Simulation summary

## RbSnSb (P6₃mc, #186)
self-consistent phonons (a learned potential corrected by r²SCAN+rVV10, on DFT's structure as the potential relaxed it when warm) results
dynamical stabilization temperature (SCPH, r2SCAN-corrected potential): 0.0 K
static-limit frequency of the lowest-lying mode that doubles the unit cell, from SCPH at 300 K with a machine-learned potential corrected to the r2SCAN level: 20 cm^-1
static SCPH frequency of the lowest zone-center optical mode at 300 K using an r2SCAN-corrected MLIP: 32 cm^-1
static ω_min in the supercell (SCPH, r2SCAN-corrected ML potential, T = 300 K): 20 cm^-1
S_vib (300 K, SCPH, r2SCAN-corrected MLIP): 146.1 J/(mol K)
SCPH phonon free energy at 300 K using a machine-learned potential corrected to r2SCAN: -72.2 meV per atom